First-principles data

[r2SCAN shifted to the HSE06 gap] Rb2La2CeO6 (C2/m): energy at which direct absorption first reaches 1 per micrometre = 4.58 eV, calculated absorption onset energy minus bandgap = 0.26 eV, energy at which direct absorption first reaches 10 per micrometre = 4.72 eV, direct-transition absorption coefficient α(589 nm) = 0.00 per μm, ideal PCE at 0.5 μm absorber thickness (direct transitions only) = 0.0 %
[r2SCAN+rVV10 shifted to the HSE06 gap] C4H16Cl4CuN2O2 (C2/c): energy at which direct absorption first reaches 1 per micrometre = 3.15 eV, calculated absorption onset energy minus bandgap = 0.29 eV, energy at which direct absorption first reaches 10 per micrometre = 4.04 eV, direct-transition absorption coefficient α(589 nm) = 0.00 per μm, ideal PCE at 0.5 μm absorber thickness (direct transitions only) = 2.2 %
[r2SCAN shifted to the HSE06 gap] KRaCuF6 (P312): energy at which direct absorption first reaches 1 per micrometre = 4.29 eV, calculated absorption onset energy minus bandgap = 0.01 eV, energy at which direct absorption first reaches 10 per micrometre = 4.29 eV, direct-transition absorption coefficient α(589 nm) = 0.00 per μm, ideal PCE at 0.5 μm absorber thickness (direct transitions only) = 0.0 %
[r2SCAN+rVV10 shifted to the HSE06 gap] UBr2F2 (C2/m): energy at which direct absorption first reaches 1 per micrometre = 3.12 eV, calculated absorption onset energy minus bandgap = 0.04 eV, energy at which direct absorption first reaches 10 per micrometre = 4.87 eV, direct-transition absorption coefficient α(589 nm) = 0.00 per μm, ideal PCE at 0.5 μm absorber thickness (direct transitions only) = 3.1 %
[r2SCAN+rVV10 shifted to the HSE06 gap] TiP2H8Br6 (P-3m1): energy at which direct absorption first reaches 1 per micrometre = 2.87 eV, calculated absorption onset energy minus bandgap = 0.11 eV, energy at which direct absorption first reaches 10 per micrometre = 3.01 eV, direct-transition absorption coefficient α(589 nm) = 0.00 per μm, ideal PCE at 0.5 μm absorber thickness (direct transitions only) = 6.0 %
[r2SCAN+rVV10 shifted to the HSE06 gap] C8H14CaN4O8S2 (P-1): energy at which direct absorption first reaches 1 per micrometre = 4.17 eV, calculated absorption onset energy minus bandgap = 0.05 eV, energy at which direct absorption first reaches 10 per micrometre = 4.19 eV, direct-transition absorption coefficient α(589 nm) = 0.00 per μm, ideal PCE at 0.5 μm absorber thickness (direct transitions only) = 0.0 %
[r2SCAN shifted to the HSE06 gap] Cs2(HF)(HF2)Cl (Fmm2): energy at which direct absorption first reaches 1 per micrometre = 7.20 eV, calculated absorption onset energy minus bandgap = 0.12 eV, energy at which direct absorption first reaches 10 per micrometre = 8.36 eV, direct-transition absorption coefficient α(589 nm) = 0.00 per μm, ideal PCE at 0.5 μm absorber thickness (direct transitions only) = 0.0 %
[r2SCAN shifted to the HSE06 gap] K2Li3GaO4 (P2_1/c): energy at which direct absorption first reaches 1 per micrometre = 5.42 eV, calculated absorption onset energy minus bandgap = 0.08 eV, energy at which direct absorption first reaches 10 per micrometre = 6.02 eV, direct-transition absorption coefficient α(589 nm) = 0.00 per μm, ideal PCE at 0.5 μm absorber thickness (direct transitions only) = 0.0 %
[r2SCAN+rVV10 shifted to the HSE06 gap] NaMg2(SO3)2(OH)·H2O (P-1): energy at which direct absorption first reaches 1 per micrometre = 6.64 eV, calculated absorption onset energy minus bandgap = 0.16 eV, energy at which direct absorption first reaches 10 per micrometre = 7.08 eV, direct-transition absorption coefficient α(589 nm) = 0.00 per μm, ideal PCE at 0.5 μm absorber thickness (direct transitions only) = 0.0 %
[r2SCAN shifted to the HSE06 gap] NaVOF4 (P2_1/c): energy at which direct absorption first reaches 1 per micrometre = 5.45 eV, calculated absorption onset energy minus bandgap = 0.08 eV, energy at which direct absorption first reaches 10 per micrometre = 6.23 eV, direct-transition absorption coefficient α(589 nm) = 0.00 per μm, ideal PCE at 0.5 μm absorber thickness (direct transitions only) = 0.0 %
[r2SCAN shifted to the HSE06 gap] K3VO2S2 (P2_1/c): energy at which direct absorption first reaches 1 per micrometre = 3.47 eV, calculated absorption onset energy minus bandgap = 0.04 eV, energy at which direct absorption first reaches 10 per micrometre = 3.55 eV, direct-transition absorption coefficient α(589 nm) = 0.00 per μm, ideal PCE at 0.5 μm absorber thickness (direct transitions only) = 1.5 %
[r2SCAN+rVV10 shifted to the HSE06 gap] C9H13N5O3 (P-1): energy at which direct absorption first reaches 1 per micrometre = 4.25 eV, calculated absorption onset energy minus bandgap = 0.06 eV, energy at which direct absorption first reaches 10 per micrometre = 4.35 eV, direct-transition absorption coefficient α(589 nm) = 0.00 per μm, ideal PCE at 0.5 μm absorber thickness (direct transitions only) = 0.0 %
[r2SCAN shifted to the HSE06 gap] Ra2AcTaO6 (C2/m): energy at which direct absorption first reaches 1 per micrometre = 5.50 eV, calculated absorption onset energy minus bandgap = 0.49 eV, energy at which direct absorption first reaches 10 per micrometre = 6.08 eV, direct-transition absorption coefficient α(589 nm) = 0.00 per μm, ideal PCE at 0.5 μm absorber thickness (direct transitions only) = 0.0 %
[r2SCAN+rVV10 shifted to the HSE06 gap] Ca2(O2)Br2 (C2/m): energy at which direct absorption first reaches 1 per micrometre = 4.85 eV, calculated absorption onset energy minus bandgap = 0.31 eV, energy at which direct absorption first reaches 10 per micrometre = 7.27 eV, direct-transition absorption coefficient α(589 nm) = 0.00 per μm, ideal PCE at 0.5 μm absorber thickness (direct transitions only) = 0.0 %
[r2SCAN shifted to the HSE06 gap] TlSc(SO4)2 (P-3m1): energy at which direct absorption first reaches 1 per micrometre = 6.43 eV, calculated absorption onset energy minus bandgap = 0.26 eV, energy at which direct absorption first reaches 10 per micrometre = 6.58 eV, direct-transition absorption coefficient α(589 nm) = 0.00 per μm, ideal PCE at 0.5 μm absorber thickness (direct transitions only) = 0.0 %
[r2SCAN+rVV10 shifted to the HSE06 gap] KLaCdCl6 (P-31c): energy at which direct absorption first reaches 1 per micrometre = 5.84 eV, calculated absorption onset energy minus bandgap = 0.04 eV, energy at which direct absorption first reaches 10 per micrometre = 6.08 eV, direct-transition absorption coefficient α(589 nm) = 0.00 per μm, ideal PCE at 0.5 μm absorber thickness (direct transitions only) = 0.0 %
[r2SCAN shifted to the HSE06 gap] Na2AcTcN4 (Pmn2_1): energy at which direct absorption first reaches 1 per micrometre = 3.06 eV, calculated absorption onset energy minus bandgap = 0.04 eV, energy at which direct absorption first reaches 10 per micrometre = 3.23 eV, direct-transition absorption coefficient α(589 nm) = 0.00 per μm, ideal PCE at 0.5 μm absorber thickness (direct transitions only) = 3.8 %
[r2SCAN shifted to the HSE06 gap] LiAlS2 (Pna2_1): energy at which direct absorption first reaches 1 per micrometre = 5.40 eV, calculated absorption onset energy minus bandgap = 0.08 eV, energy at which direct absorption first reaches 10 per micrometre = 5.58 eV, direct-transition absorption coefficient α(589 nm) = 0.00 per μm, ideal PCE at 0.5 μm absorber thickness (direct transitions only) = 0.0 %
[r2SCAN+rVV10 shifted to the HSE06 gap] Pt(NH3)2(NO2)2 (C2/m): energy at which direct absorption first reaches 1 per micrometre = 3.96 eV, calculated absorption onset energy minus bandgap = 0.21 eV, energy at which direct absorption first reaches 10 per micrometre = 5.04 eV, direct-transition absorption coefficient α(589 nm) = 0.00 per μm, ideal PCE at 0.5 μm absorber thickness (direct transitions only) = 0.0 %
[r2SCAN+U shifted to the HSE06 gap] RaFe2(PO4)2 (P-1): energy at which direct absorption first reaches 1 per micrometre = 3.38 eV, calculated absorption onset energy minus bandgap = 0.04 eV, energy at which direct absorption first reaches 10 per micrometre = 6.00 eV, direct-transition absorption coefficient α(589 nm) = 0.00 per μm, ideal PCE at 0.5 μm absorber thickness (direct transitions only) = 1.4 %
[r2SCAN shifted to the HSE06 gap] RbAm(CO3)2 (C2/c): energy at which direct absorption first reaches 1 per micrometre = 3.38 eV, calculated absorption onset energy minus bandgap = 0.12 eV, energy at which direct absorption first reaches 10 per micrometre = 3.44 eV, direct-transition absorption coefficient α(589 nm) = 0.00 per μm, ideal PCE at 0.5 μm absorber thickness (direct transitions only) = 1.6 %
[r2SCAN shifted to the HSE06 gap] CeO(SeO4) (C2/c): energy at which direct absorption first reaches 1 per micrometre = 4.40 eV, calculated absorption onset energy minus bandgap = 0.62 eV, energy at which direct absorption first reaches 10 per micrometre = 4.65 eV, direct-transition absorption coefficient α(589 nm) = 0.00 per μm, ideal PCE at 0.5 μm absorber thickness (direct transitions only) = 0.0 %
[r2SCAN+U shifted to the HSE06 gap] Li2Co3F8 (C2/m): energy at which direct absorption first reaches 1 per micrometre = 4.91 eV, calculated absorption onset energy minus bandgap = 0.14 eV, energy at which direct absorption first reaches 10 per micrometre = 8.37 eV, direct-transition absorption coefficient α(589 nm) = 0.00 per μm, ideal PCE at 0.5 μm absorber thickness (direct transitions only) = 0.0 %
[r2SCAN+rVV10 shifted to the HSE06 gap] C10H12BrNO3 (P21): energy at which direct absorption first reaches 1 per micrometre = 4.39 eV, calculated absorption onset energy minus bandgap = 0.00 eV, energy at which direct absorption first reaches 10 per micrometre = 4.65 eV, direct-transition absorption coefficient α(589 nm) = 0.00 per μm, ideal PCE at 0.5 μm absorber thickness (direct transitions only) = 0.0 %